Calculated properties

crystal & symmetry & case & theory & remark & result \\
\hline
rock-salt TaN & - & aluminum dissolved at low concentration & r²SCAN & it replaces Ta & heat of solution at saturation -0.48 eV; change of volume -4.9 Å³ per solute atom \\
BeAsP & Pna2₁ & - & HSE & - & volume 18 Å³ per atom \\
CaNb₆Ga & P4/nmm & - & r²SCAN & - & formation energy -0.1 eV per atom \\
Cr2GeVTe6 & R3 & - & r2SCAN+rVV10 & - & nearest neighbours (Cr–Te) 2.70 Å; nearest neighbours (V–Te) 2.73 Å; nearest neighbours (Ge–Te) 2.83 Å \\
Rb₃PaNp₂Te₆ & C2/m & - & r2SCAN+rVV10 & - & mean Bader basin volume (Rb) 29.7 Å³; mean Bader basin volume (Pa) 24.7 Å³; mean Bader basin volume (Np) 24.6 Å³; mean Bader basin volume (Te) 49.6 Å³ \\
CaC8O4F4·4H2O & P21/m & - & r2SCAN+rVV10 & - & formation energy -1.2 eV per atom \\
CGe₈Si₃ & P3m1 & - & GGA-PBEsol & - & volume 20 Å³ per atom \\
YAgNiGe2 & I-4m2 & - & r²SCAN & - & resistivity at 300 K 17 μΩ cm \\
Pr₂Fe₂O₃Se₂ & I4/mmm & - & HSE & 4f levels left out & calculated band gap 2.9 eV \\
LiCeCl₅ & C2/c & - & r2SCAN+rVV10 & - & electrons per atom (filled shells, Ce 5d) 1.9; electrons per atom (filled shells, Ce 4f) 1.0; band centre from the valence band top (filled shells, Ce 4f) -0.73 eV; electrons per atom (filled shells, Cl 3p) 5.4; band centre from the valence band top (filled shells, Cl 3p) -1.08 eV \\
Ti₁₂Zn₃Sb & Pmmm & - & r²SCAN & - & electrons per atom (filled shells, Ti 3d) 3.1; band centre from the Fermi level (filled shells, Ti 3d) -1.22 eV; electrons per atom (filled shells, Zn 3d) 9.9; band centre from the Fermi level (filled shells, Zn 3d) -7.12 eV; electrons per atom (filled shells, Sb 5s) 1.5; band centre from the Fermi level (filled shells, Sb 5s) -10.84 eV \\
orthorhombic Bi₂O₂S(021)/trigonal La₂O₃(011̄1) & - & - & r2SCAN+rVV10 & - & work of separation 0.82 J/m²; shortest distance across 2.27 Å; interface dipole 0.86 eV \\